DFT results

Sc3Ru2Si3 [Cmcm] was studied in r2SCAN, where its interband ε2 (3 eV) equals 15 and its interband ε2 (5 eV) equals 8.3.
La₃Pd₂B₂N₃ [No. 139] was studied in r2SCAN, where its interband ε2 (0.5 eV) equals 25, its interband ε2 (0.75 eV) equals 15, its interband ε2 (1 eV) equals 11, its interband ε2 (1.25 eV) equals 7.8, its interband ε2 (1.5 eV) equals 6.0 and its interband ε2 (2 eV) equals 4.1.
Within r2SCAN, BaPd₂Ge₃ [No. 63] is found to have an interband ε2 (3 eV) of 10 and an interband ε2 (5 eV) of 6.7.
HfVAl₂ [No. 123] was studied in r2SCAN, where its interband ε2 (0.5 eV) equals 48, its interband ε2 (0.75 eV) equals 37, its interband ε2 (1 eV) equals 41, its interband ε2 (1.25 eV) equals 37, its interband ε2 (1.5 eV) equals 27 and its interband ε2 (2 eV) equals 21.
Mg₆Ni₂In [No. 71] was studied in r2SCAN, where its interband ε2 (3 eV) equals 10 and its interband ε2 (5 eV) equals 2.5.
Y₅Rh₂Ge [No. 140] was studied in r2SCAN, where its interband ε2 (0.5 eV) equals 60, its interband ε2 (0.75 eV) equals 43, its interband ε2 (1 eV) equals 30, its interband ε2 (1.25 eV) equals 26, its interband ε2 (1.5 eV) equals 23 and its interband ε2 (2 eV) equals 17.
Within r2SCAN+rVV10, Rb₃AuPo [No. 176] is found to have an interband ε2 (0.5 eV) of 8.5, an interband ε2 (0.75 eV) of 0.12, an interband ε2 (1 eV) of 0.06, an interband ε2 (1.25 eV) of 0.04, an interband ε2 (1.5 eV) of 0.21 and an interband ε2 (2 eV) of 0.58.
Ca₂Ni₄ZnGe₃ [No. 115] was studied in r2SCAN, where its interband ε2 (3 eV) equals 6.7 and its interband ε2 (5 eV) equals 6.2.
MoMnCo₂ [No. 123] was studied in r2SCAN, where its interband ε2 (3 eV) equals 24 and its interband ε2 (5 eV) equals 8.6.
Zr5Ru4Rh [P4/mmm] was studied in r2SCAN, where its interband ε2 (3 eV) equals 18 and its interband ε2 (5 eV) equals 13.
Mg₂Ni₁₂Si₇ [No. 174] was studied in r2SCAN, where its interband ε2 (0.5 eV) equals 88, its interband ε2 (0.75 eV) equals 62, its interband ε2 (1 eV) equals 39, its interband ε2 (1.25 eV) equals 34, its interband ε2 (1.5 eV) equals 26 and its interband ε2 (2 eV) equals 18.
Within r2SCAN, Ru2Zn2Ge [P4/mbm] is found to have an interband ε2 (0.5 eV) of 46, an interband ε2 (0.75 eV) of 24, an interband ε2 (1 eV) of 15, an interband ε2 (1.25 eV) of 12, an interband ε2 (1.5 eV) of 18 and an interband ε2 (2 eV) of 15.
La₂Ag₄Al₅ [No. 71] was studied in r2SCAN, where its interband ε2 (3 eV) equals 12 and its interband ε2 (5 eV) equals 6.7.
Within r2SCAN, SrMg₄Au₅ [No. 123] is found to have an interband ε2 (3 eV) of 3.7 and an interband ε2 (5 eV) of 3.3.
Ba2AuGa3Sn4 [P-4m2] was studied in r2SCAN, where its interband ε2 (0.5 eV) equals 53, its interband ε2 (0.75 eV) equals 31, its interband ε2 (1 eV) equals 18, its interband ε2 (1.25 eV) equals 22, its interband ε2 (1.5 eV) equals 25 and its interband ε2 (2 eV) equals 25.
Within r2SCAN, Pd₄Ag₃Bi₂ [No. 164] is found to have an interband ε2 (3 eV) of 12 and an interband ε2 (5 eV) of 6.2.